Simulation summary

Formula; Space group; Functional; Remark; Magnetic moment per formula unit [μB]
CoNi4Ru2Al4; P3m1, no. 156; AM05; another spin order may be lower; 0.78
Fe3Co2Ni; P2/m; DFT (LDA); another spin order may be lower; 12.29
LuCoMnSi2; I-4m2, no. 119; DFT (PBE); -; 1.89
L12-ordered CrPt3; -; DFT (PBEsol); -; 2.62
Ru5Co4Ni; P4/mmm, no. 123; DFT (PBE); another spin order may be lower; 6.65
VPt3Se6Te2; P3m1, no. 156; r²SCAN+D3(BJ); another spin order may be lower; 1.6
ThRhAl; P-62m, no. 189; DFT (r2SCAN); -; 0.00
CaCdSn; P-62m, no. 189; DFT (PBE); -; 0.00